According to PBE0, In3Al2P3As2 in R3m, rhombohedral (P = 1.5 GPa) has a lowest ω_opt(Γ) (< 0 if imaginary) of 39.71 cm-1.

According to rev-vdW-DF2, intermetallic YZrLi2 in Fm-3m, cubic has a lowest ω_opt(Γ) (< 0 if imaginary) of 148.2 cm-1.